Q: What does r2SCAN with HSE06 band edges give for V_Mg in MgSeO4 [Cmcm, orthorhombic] (reservoirs: phases into which the host would decompose)?
A: The formation energy with Fermi level in mid gap is 2.29 eV.

Q: What does r2SCAN+rVV10 with HSE06 band edges give for F_Te in ScSb3Te6 [R-3m, rhombohedral] (9e site, x = 0.5, y = 0, z = 0, in the growth limit that most favours the defect)?
A: The formation energy with Fermi level in mid gap is 1.81 eV.

Task: estimate the r2SCAN+rVV10 with HSE06 band edges result for N_S in Ta2Sb2S7 [Imm2, orthorhombic] (Wyckoff 4d, x = 0, y = 0.11, z = 0.85, most favourable chemical potentials for this defect) (remark: further charges may be stable).
Answer: formation energy with Fermi level in mid gap 1.28 eV

Q: What does r2SCAN with HSE06 band edges give for Sn_In in Cu2InAlSe4 [I-42m, tetragonal] (under the most favorable growth conditions for the defect)?
A: The formation energy with Fermi level in mid gap is 0.44 eV.

Task: estimate the r2SCAN with HSE06 band edges result for Al on Zn's site in MgHgZn2S4 [I-42m] (in the growth that favours it most).
Answer: formation energy with Fermi level in mid gap -0.09 eV

Task: estimate the r2SCAN with HSE06 band edges result for Se_Te in IrSbTe [P2_13, cubic] (under the most favorable growth conditions for the defect).
Answer: formation energy with Fermi level in mid gap 0.17 eV

Q: What does r2SCAN+rVV10 with HSE06 band edges give for V_Cd in CsYCdSe3 [Cmcm, orthorhombic] (under the most favorable growth conditions for the defect) (remark: further charges may be stable)?
A: The formation energy with Fermi level in mid gap is 0.18 eV.

Task: estimate the r2SCAN with HSE06 band edges result for V_O in Y4Ti3GeO14 [R-3m, rhombohedral] (Wyckoff site 18h, x = 0.13, y = 0.87, z = 0.44, growth conditions giving the lowest defect formation energy) (remark: further charges may be stable).
Answer: formation energy with Fermi level in mid gap -0.40 eV

Task: estimate the r2SCAN with HSE06 band edges result for Sc_Mg in SrMgF4 [Cmc2_1, orthorhombic] (under the most favorable growth conditions for the defect).
Answer: formation energy with Fermi level in mid gap -2.21 eV

Task: estimate the r2SCAN with HSE06 band edges result for interstitial H in Sr2SnO4 [Cmce] (in the growth that favours it most).
Answer: formation energy with Fermi level in mid gap 0.47 eV

Q: What does r2SCAN with HSE06 band edges give for Bi_Te in Bi2Te2O5(TeO3)2 [P2_1/c, monoclinic] (4e site, x = 0.18, y = 0.64, z = 0.07, in the growth limit that most favours the defect)?
A: The formation energy with Fermi level in mid gap is 0.44 eV.

Q: What does r2SCAN with HSE06 band edges give for H_i in ordered Sn0.875Ge0.125O2 [Immm, orthorhombic] (under the most favorable growth conditions for the defect)?
A: The formation energy with Fermi level in mid gap is -0.49 eV.

Q: What does r2SCAN+rVV10 with HSE06 band edges give for Li_Hg in HgCd2S3 [Cmc2_1, orthorhombic] (under the most favorable growth conditions for the defect) (remark: further charges may be stable)?
A: The formation energy with Fermi level in mid gap is 0.33 eV.

Q: What does r2SCAN+rVV10 with HSE06 band edges give for V_Se in Ag2HgSnSe4 [Pmn2_1, orthorhombic] (lattice site 2a (0 0.35 0.85), growth environment most favourable for its incorporation) (remark: further charges may be stable)?
A: The formation energy with Fermi level in mid gap is 1.24 eV.

Q: What does r2SCAN+rVV10 with HSE06 band edges give for Te_Ge in Sc2GeTe4 [C2/m, monoclinic] (under the most favorable growth conditions for the defect) (remark: further charges may be stable)?
A: The formation energy with Fermi level in mid gap is 1.39 eV.

Task: estimate the r2SCAN with HSE06 band edges result for V_Cs in CsTa3O6(SeO3)2 [P-3m1, trigonal] (under the most favorable growth conditions for the defect) (remark: further charges may be stable).
Answer: formation energy with Fermi level in mid gap 1.04 eV